With r2SCAN, we obtain for La₂Fe₂Si₂C in No. 12 a cell volume V (Z = 2) of 256.9 Å³.
With r2SCAN, we obtain for In₄GaP₂Sb₃ in No. 8 a conventional cell volume of 597.5 Å³, a number of formula units Z of 2 and a volume per atom of 29.88 Å³.
Calculations on Zn₄Sn₃TaN₈ in No. 8 with r2SCAN yield a volume of the unit cell (32 atoms) of 432.6 Å³.
Calculations on SrHg₂In₂ in No. 139 with PET-OMAD-S (machine-learned potential) yield a unit cell volume of 264.8 Å³, a number of formula units Z of 2 and a volume per atom of 26.48 Å³.
Calculations on TaAgAl in No. 74 with PET-OMat-S (machine-learned potential) yield a volume of the conventional unit cell of 198.8 Å³ and a number of formula units Z of 4.
With LDA, we obtain for YScS₃ in No. 63 a cell volume V (20 atoms) of 387.1 Å³.
With r2SCAN, we obtain for LiNbTeO6 in R3 a conventional cell volume (hexagonal axes) of 306.2 Å³, a number of atoms in the cell of 27 and a volume per atom of 11.34 Å³.
With r2SCAN, we obtain for Pb4SeS3 in Cmmm a volume of the unit cell (16 atoms) of 437.8 Å³ and a volume per atom of 27.36 Å³.